Y6NiPdAg4 (C2/m) | HSE06 | cell volume V (Z = 2): 549.8 Å³
Mo6N2PtRu3 (P-6m2) | r2SCAN | cell volume V (12 atoms): 158.5 Å³ | volume per atom: 13.21 Å³
Sc4PdNi2Cu (R-3m) | GAM | cell volume V (hexagonal axes): 420.4 Å³ | number of atoms in the cell: 24 | volume per atom: 17.52 Å³
SSeW (P-6m2) | PBE+D3(BJ) | cell volume V: 111.5 Å³ | number of formula units Z: 2